Compound	Symmetry	Case	Functional	Remark	Result
Ta$_{3}$Nb$_{4}$Co$_{6}$	#166	-	DFT (r2SCAN)	-	volume 14.3 A^3/atom
SrSn$_{0.75}$Zr$_{0.25}$O$_{3}$–LaIn$_{0.25}$Al$_{0.75}$O$_{3}$ heterointerface, coherently strained to (001)-oriented KTaO$_{3}$	-	-	a dielectric-dependent hybrid+SOC	this method failed a lab check: barrier for electrons	barrier height for electrons going from SrSn0.75Zr0.25O3 to LaIn0.25Al0.75O3 1.316 eV
YbI$_{2}$ (ytterbium diiodide)	#164	calculated at 300 K	r2SCAN+rVV10	-	a-axis lattice thermal conductivity 2.5 W/(m K); b-axis lattice thermal conductivity 2.5 W/(m K); lattice part of the thermal conductivity along c 0.61 W/(m K)
FeRh$_{5}$Ga$_{4}$	#123	-	DFT (r2SCAN)	-	max. atomic-sphere spin moment m$_{s}$ 3.40 Bohr magnetons